Calculated properties

Crystal	Method	Remark	Result
Fddd TiSi2(010) on P-3m1 SrMg2As2(10-11)	r2SCAN+rVV10	this method failed a lab check: work of separation	W_sep 1.02 J m⁻²
PbZrO3(001) on top of FeSe2(101)	r2SCAN+rVV10	-	W_sep 0.69 J m⁻²; smallest cross-interface atomic separation 2.78 Å; dipole-induced potential shift at the interface 0.15 eV
Cr(111) on top of CuS(0001)	r2SCAN+rVV10	-	W_sep 3.55 J m⁻²; smallest cross-interface atomic separation 2.33 Å; ΔΦ (Cr relative to CuS) 0.107 eV
valentinite-structured Sb2O3(100) covered by Ag(111)	r2SCAN+rVV10	this method failed a lab check: a work of adhesion's change between two substrates	W_sep 0.35 J m⁻²; work of adhesion (capped at twice the metal surface energy) 0.35 J m⁻²; wetting angle θ 136 deg